First-principles data

Calculations on BaNb2O6 in C2/m with DFT (r2SCAN) yield a mean separation ⟨d⟩ between niobium and its 6 closest neighbors of 2.028 Å.